Calculated properties

Formula; Space group; Functional; Remark; κph,a (300 K, r2SCAN BTE) [W/m-K]; Lattice contribution to the thermal conductivity along b at 300 K (Boltzmann transport, r2SCAN meta-GGA) [W/m-K]; Lattice thermal conductivity κL in the c direction at 300 K from the phonon BTE with the r2SCAN functional [W/m-K]; Average LTC at 300 K excluding isotope scattering, from r2SCAN Boltzmann transport calculations [W/m-K]; Phonon thermal conductivity κph in the direction where it is highest, from the Boltzmann equation with r2SCAN at 300 K [W/m-K]
InCr(BO3)2; R-3; r2SCAN; without scattering by spins; 22.21; 22.21; 18.49; 21.17; 22.21